Simulation summary

self-consistent phonons (a learned potential corrected by PBEsol, on DFT's structure as the potential relaxed it when warm) gives Pb2(BO3)Br [P321] a SCPH phonon stabilisation temperature with an interatomic potential corrected to PBEsol of 0.0 K, a lowest static phonon frequency among modes that double the unit cell at 300 K from SCPH using a potential corrected to PBEsol of 22 1/cm, a lowest static ω_opt(Γ) (SCPH, 300 K, PBEsol-corrected potential) of 58 1/cm, a lowest static ω_opt(Γ) if that mode is polar (SCPH, 300 K, PBEsol-corrected potential) of 58 1/cm, a lowest static phonon frequency in the superlattice at 300 K (SCPH, PBEsol-corrected potential) of 22 1/cm and a SCPH phonon entropy at 300 K using a machine-learned potential corrected to PBEsol of 217.7 J/(mol K).